Computed values

Q: What does vdW-DF2 give for Cu$_{5}$NiSn$_{2}$ (space group I4/mmm, no. 139)?
A: The unit cell volume is 254.5 Å³ and the number of atoms in the cell is 16.

Q: What does LDA give for RuCoPd$_{2}$Si$_{8}$ (space group P2/m, no. 10)?
A: The unit cell volume (Z = 1) is 172.2 Å³ and the volume per atom is 14.35 Å³.